Computed values

With DFT-r2SCAN, we obtain for tetragonal Zn4S3Se [P-4m2] a lowest zone-centre optic mode frequency (negative when imaginary) of 68.36 cm-1.

Calculations on cubic Al3TiN4 [Pm-3m] with DFT-r2SCAN yield a m(Ti) of 0.14 μB.

With SevenNet-l3i5 (machine-learned potential), we obtain for EuNiGe3 [I4mm] a lowest zone-centre optic mode frequency (negative when imaginary) of 75.87 cm-1.

Calculations on Tl2Ca2O5 [Cmc21] with DFT-r2SCAN yield a ΔHf of -1.89 eV per atom.

With r2SCAN+rVV10, we obtain for KGdMnTe3 [Cmcm] an electron effective mass along [001] of 2.9 m_0, an electron effective mass along the a axis of 3.2 m_0 and an effective electron mass in the b direction of 11 m_0.

With DFT-r2SCAN, we obtain for FeAu3 [P4/mmm] a ΔHf of 0.04 eV per atom.

Calculations on rhombohedral BiMgO3 [R3] with DFT-r2SCAN (remark: signs depend on the cell's orientation) yield a linear electro-optic coefficient r33 of -4.85 pm/V, a linear electro-optic coefficient r51 of 3.90 pm/V, a linear electro-optic coefficient r41 of -3.83 pm/V, a linear electro-optic coefficient r11 of -3.39 pm/V, a linear electro-optic coefficient r13 of 2.22 pm/V and a linear electro-optic coefficient r22 of -1.25 pm/V.

With PET-OMAD-S (machine-learned potential), we obtain for orthorhombic Ti2MoGe2Si4 [C222] a volume per atom of 14.1 Å³/atom.

Calculations on Fm-3m Cu(100) on Pbcn CaNb2O6(010) with r2SCAN+rVV10 with HSE06 band edges (remark: this method failed a lab check: a barrier's change between two metals on one substrate) yield an Ec − EF at the interface of 1.17 eV and an EF − Ev at the interface of 4.12 eV.

With r2SCAN with HSE06 band edges, we obtain for interstitial Cu in CuSCN [P63mc] a zero-phonon energy for hole capture at a centre of charge -2 of 1.73 eV, a relaxation energy E_rel (hole capture, initial charge -2) of 0.13 eV, an emission maximum assuming radiative hole capture by a center of charge -2 of 1.60 eV and a FWHM at 300 K of the luminescence from hole capture by a centre of charge -2 of 0.19 eV.

With a dielectric-dependent hybrid with spin–orbit coupling, we obtain for the KNbO3/Y0.5La0.5ScO3 interface, coherently strained to (001)-oriented Ba0.5Sr0.5TiO3 a ΔEv (KNbO3 relative to Y0.5La0.5ScO3) of 0.0726 eV, a computed energy gap of KNbO3 of 2.94 eV and a computed energy gap of Y0.5La0.5ScO3 of 6.35 eV.

With r2SCAN+rVV10 shifted to the HSE06 gap, we obtain for monoclinic C18H20 [P21/c] a static refractive index n(0) of 1.76, a high-frequency dielectric constant of 3.10, a 589 nm refractive index of 1.80, a birefringence in the long-wavelength limit of 0.125, a Δn at 589 nm of 0.138 and an Abbe value of 28.

With r2SCAN+rVV10, we obtain for SrTeSe2 [P1] an electron DOS mass mde of 1.2 m_0, an effective density of states in the conduction band at 300 K of 3.4e+19 cm⁻³, an energy separation between the two lowest conduction bands of 0.22 eV, an effective hole mass of 0.52 m_0, a hole DOS effective mass of 1.3 m_0 and a VB effective density of states at 300 K of 3.8e+19 cm⁻³.

When La2S3 (cubic, I-43d) is measured, the density is 4.9 g/cm³ (298 K). When La2S3 (phase not stated) is measured, the cohesive energy is 683.6 kcal/mol. With r2SCAN+rVV10, we obtain for cubic dilanthanum trisulfide [Ia-3] a hull distance of 73 meV atom⁻¹, a cohesive energy per atom of 6.00 eV per atom and a mass density of 4.13 g cm⁻³.

Calculations on NiAl(110) bonded to LiCl(110) (rock salt structure) with r2SCAN+rVV10 (remark: this method failed a lab check: a work of adhesion's change between two substrates) yield a work of interfacial separation per unit area of 0.39 J/m2, a Wad (capped at 2γ_metal) of 0.39 J/m2 and an equilibrium contact angle of 144 °.

With DFT-PBEsol, we obtain for Ti6Ga2C [Fm-3m] a ΔHf of -0.50 eV per atom.

In experiments on unstrained GdCuSi (AlB2 type, P6/mmm), the saturation moment per atom is 2.3 μB. With DFT-PBEsol, we obtain for GdCuSi [P63/mmc] (-4.5% biaxial strain in the (10-10) plane) a net spin moment of 2.35 Bohr magnetons per atom.

Calculations on monoclinic Mg2PdSi2 [C2/m] with DFT-r2SCAN yield a stiffness coefficient c44 of 25.1 GPa, a stiffness coefficient c55 of 69.3 GPa, a stiffness coefficient c66 of 28.3 GPa, a stiffness coefficient c15 of 5.8 GPa, a stiffness coefficient c25 of 13.7 GPa and a stiffness coefficient c35 of 2.0 GPa.

Calculations on orthorhombic V3Ru3Rh2 [Pmmm] with DFT-r2SCAN yield a net spin moment of 0.09 Bohr magnetons per atom.

Calculations on trigonal NaLi2In3Se3S3 [P31m] with DFT-r2SCAN yield a volume per atom of 21.2 Å³/atom.

With DFT-HSE06, we obtain for La-site Yb (Yb_La) in glassy La18.18Si18.18O63.64 (site-averaged) (remark: this method missed its lab check; a learned potential made the glass; only 2 of 6 sites gave a value) an E_vert(+1→0) referenced to the valence band maximum of 2.36 eV and a vertical defect level below Ec, charge state +1 to 0 of 3.56 eV.

With r2SCAN+rVV10, we obtain for EuAgBi [P63/mmc] a size of the spin moment per europium atom with spin-orbit interaction included of 6.89 μB and a net spin moment with SOC of 7.01 μB per formula unit.

With r2SCAN+rVV10, we obtain for MgSb2O6(101) (P42/mnm) with a TiSi(210) (Pnma) overlayer (remark: this method failed a lab check: work of separation) an interface separation energy of 1.95 J/m2.

With r2SCAN+U, we obtain for rhombohedral Y2NiCoO6 [R-3] an Y 4d PDOS per atom integrated over occupied states of 1.2, an occupied Y 4d band center relative to the valence band maximum of -3.49 eV, a Ni 3d PDOS per atom integrated over occupied states of 8.1, an occupied Ni 3d band center relative to the valence band maximum of -3.13 eV, a Co 3d PDOS per atom integrated over occupied states of 6.9 and an occupied Co 3d band center relative to the valence band maximum of -4.01 eV.